Q: What does PET-OMat-S (machine-learned potential) give for trigonal NiCuAl (P3m1)?
A: The unit cell volume (Z = 1) is 37.32 Å³ and the volume per atom is 12.44 Å³.

Q: What does DFT (PBE) give for C38-type MnAlGe?
A: The unit cell volume is 89.67 Å³ and the number of formula units Z is 2.

Q: What does DFT (r2SCAN) give for tetragonal Er$_2$Ti$_2$O$_5$S$_2$ (I4/mmm)?
A: The unit cell volume is 320.3 Å³ and the number of atoms in the cell is 22.

Task: estimate the MACE-MPA-0 (machine-learned potential) result for cubic LiI (Fm$\bar{3}$m).
Answer: unit cell volume (Z = 4) 221.6 Å³

Task: estimate the hybrid DFT (HSE06) result for V3Ir5 (Amm2).
Answer: unit cell volume 216.1 Å³, number of atoms in the cell 16 and volume per atom 13.51 Å³

Q: What does r2SCAN+D3(BJ) give for NaNCO (R-3)?
A: The unit cell volume (hexagonal axes, Z = 18) is 1234 Å³.

Q: What does PBE+D3(BJ) give for trigonal MoReS$_4$ (P$\bar{3}$m1)?
A: The unit cell volume is 203.6 Å³, the number of atoms in the cell is 12 and the volume per atom is 16.97 Å³.

Task: estimate the PET-OMat-S (machine-learned potential) result for hexagonal CsScCl$_3$ (P6$_3$/mmc).
Answer: unit cell volume 309.0 Å³ and number of formula units Z 2